DFT results

r2SCAN gives tetragonal CaFeRuAs₂ (space group I4̄m2) an elastic constant (C11) of 139 GPa, an elastic constant (C12) of 54.7 GPa, an elastic constant (C13) of 68.7 GPa, an elastic constant (C33) of 80.2 GPa, an elastic constant (C44) of 13.2 GPa and an elastic constant (C66) of 42.2 GPa. r2SCAN predicts that Y2Al3Si2 (space group C2/m) has a density of states within about 0.2 eV of the Fermi level of 0.280 states/eV per atom, a shear modulus (Hill average) of 71.45 GPa, a Young's modulus (Hill average) of 170.1 GPa, a Poisson's ratio (Hill average) of 0.190, a longitudinal speed of sound in a polycrystal of 6.898 km/s and a transverse speed of sound in a polycrystal of 4.267 km/s. r2SCAN gives AgAl3As2Se2 (space group P-4m2) (remark: signs depend on the cell's orientation) an ions' part of the Pockels coefficient (r51) of -0.24 pm/V and an ions' part of the Pockels coefficient (r13) of 0.20 pm/V. r2SCAN+rVV10 gives orthorhombic RaCaMgBi₂ (space group Cmc2₁) a field gradient Vzz (Ra) of -7.23 ×10²¹ V/m², a field gradient's asymmetry (Ra) of 0.26, a field gradient Vzz (Ca) of 1.17 ×10²¹ V/m², a field gradient's asymmetry (Ca) of 0.25, a quadrupole coupling size (Ca) of 1.16 MHz and a highest NQR line (Ca) of 0.247 MHz. r2SCAN+U predicts that cubic LiTl₂MoF₆ (space group Fm3̄m) has a bulk modulus of 52 GPa. r2SCAN gives orthorhombic RhPt₂ (space group Immm) a mean field temperature of 752 K and a Curie Weiss temperature of 643 K. r2SCAN+rVV10 predicts that triclinic SrAg₂PuCl₈ (space group P1̄) has a hole mass (along c) of 1.5 m_e and a hole mass (at 7° from the normal to the bc plane) of 13 m_e. r2SCAN gives wurtzite GaAs (space group P6₃mc) a mean Bader basin volume (Ga) of 16.6 Å³ and a mean Bader basin volume (As) of 28.9 Å³.